First-principles data

crystal & space group & functional & result \\
\hline
hexagonal LaAuIn & #189 & DFT-PBE & conventional cell volume 232.9 Å³; number of atoms in the cell 9 \\
orthorhombic NbRu$_{5}$ & #65 & SevenNet-l3i5 (machine-learned potential) & cell volume V (12 atoms) 176.6 Å³ \\
cubic SnSrTi$_{2}$O$_{6}$ & #225 & DFT-PBEsol & volume of the unit cell 474.2 Å³; number of formula units Z 4; volume per atom 11.85 Å³ \\
orthorhombic Sc$_{3}$AlGaN$_{5}$ & #44 & DFT (r2SCAN) & volume of the conventional unit cell (20 atoms) 207.9 Å³ \\
orthorhombic TaPt$_{6}$Pb & #38 & DFT-PBEsol & unit-cell volume (48 atoms) 777.5 Å³ \\
CsLiBaH4 & I4mm & DFT (r2SCAN) & unit cell volume 268.2 Å³; number of formula units Z 2 \\
monoclinic MnPdNi$_{2}$ & #12 & DFT-PBEsol & volume of the unit cell 96.08 Å³; number of atoms in the cell 8 \\
orthorhombic Hg$_{3}$CdS$_{4}$ & #38 & Stillinger-Weber (force field) & unit cell volume 400.9 Å³; number of formula units Z 2 \\
tetragonal CoNi$_{8}$ & #139 & DFT-PBEsol & cell volume (Z = 2) 186.9 Å³; volume per atom 10.38 Å³ \\
PtCuGa4 & P4/mmm & DFT (r2SCAN) & unit cell volume (Z = 1) 99.96 Å³ \\
tetragonal Ba$_{2}$ZrSnO$_{6}$ & #123 & SevenNet-0 (machine-learned potential) & cell volume 150.5 Å³; number of atoms in the cell 10 \\
W2Ti2S7Se & P3m1 & HSE06+D3(BJ) & volume of the unit cell (12 atoms) 211.7 Å³ \\
rhombohedral Ta$_{6}$Mn$_{16}$Si$_{7}$ & #166 & DFT-PBE & cell volume (hexagonal axes, 87 atoms) 1097 Å³; volume per atom 12.61 Å³ \\
monoclinic InGa$_{3}$S$_{6}$ & #4 & r2SCAN+rVV10 & cell volume V 1345 Å³; number of atoms in the cell 60; volume per atom 22.41 Å³ \\
tetragonal TaPt$_{4}$ & #87 & DFT-PBEsol & cell volume V (10 atoms) 153.4 Å³ \\
tetragonal In$_{2}$CH$_{2}$ & #119 & vdW-DF-cx & volume of the unit cell 188.1 Å³; number of formula units Z 2 \\
monoclinic CdHg$_{2}$Zn$_{3}$Se$_{6}$ & #8 & PBE+D3 & unit cell volume (24 atoms) 620.0 Å³ \\
orthorhombic Ta$_{3}$Mo$_{5}$ & #44 & EAM (force field) & unit cell volume 262.6 Å³; number of formula units Z 2 \\
Fe2Pt3Co & C2/m & N12 & unit cell volume (12 atoms) 159.5 Å³ \\
rhombohedral Zn$_{2}$TiGeO$_{6}$ & #146 & rev-vdW-DF2 & unit cell volume (hexagonal axes) 301.6 Å³; number of formula units Z 3; volume per atom 10.05 Å³ \\
CuHg2AlTe4 & Pmn21 & r2SCAN+rVV10 & unit-cell volume 490.2 Å³; number of atoms in the cell 16 \\
monoclinic elemental silicon & #12 & EDIP (force field) & unit cell volume 341.2 Å³; number of atoms in the cell 16 \\
triclinic Cu$_{2}$SnTaTe$_{5}$ & #2 & r2SCAN+rVV10 & conventional cell volume 2060 Å³; number of atoms in the cell 72; volume per atom 28.61 Å³ \\
rhombohedral Hg$_{5}$SSe$_{4}$ & #160 & HISS & unit-cell volume (hexagonal axes, 30 atoms) 843.3 Å³ \\